First-principles data

YAsP4 [P21/m], (100) surface | the study of adsorption in HSE06+D4 (starting from r2SCAN+rVV10's structures) | HSE06+D4 adsorption energy of sulfur -0.28 eV